Calculations on AlGa3N4 (space group Cm) with HSE06 (remark: doubtful: it includes the strain energy of another functional's geometry) yield an alloy formation enthalpy from the P63mc parent compounds AlN and GaN of 4.689 meV per atom.